[r²SCAN] Fe2MoV (P4/mmm), (110)-oriented surface, 3.9 Å film (remark: doubtful): magnetic moment = 0.57 μB/atom